First-principles data

compound, symmetry, case, functional, remark, result
ordered Ge0.3125Si0.6875, "P1, triclinic", "N dopant on a Ge site, site 1a: 0.0 0.87 0.37", r²SCAN with HSE06 band edges, -, donor level (+/0) above E_v 0.02 eV; donor level (+/0) below E_c 1.06 eV; acceptor level (0/−) above E_v 0.68 eV; acceptor level (0/−) below E_c 0.40 eV
diamond cubic Si, -, Al–Fe complex (Al_Si–Fe_i), r²SCAN, at or just beyond a band edge in HSE06, acceptor level (0/−) above E_v 0.63 eV
HfNa2Si2O7, "P-1, triclinic", Hf vacancy, r²SCAN with HSE06 band edges, -, transition level (3−/4−) above E_v 3.83 eV; transition level (3−/4−) below E_c 2.64 eV
Ba2MgC6O6N6, R-3, F on O's site, r²SCAN with HSE06 band edges, further charges may be stable, transition level (+/−) above E_v 3.87 eV; transition level (+/−) below E_c 1.83 eV